Calculations on monoclinic Cr2WSe5 in C2/m with r2SCAN+rVV10 yield a total spin moment of 0.00 μB per formula unit.
Calculations on hexagonal La3WO6(BO3) in P63 with DFT-r2SCAN yield a net moment per formula unit of 0.00 μB.
Calculations on fct FePt with DFT-r2SCAN yield a total magnetic moment of 3.48 μB per formula unit.
With r2SCAN+rVV10, we obtain for monoclinic KTlCS3 in Cc a net magnetic moment of 0.00 μB per formula unit.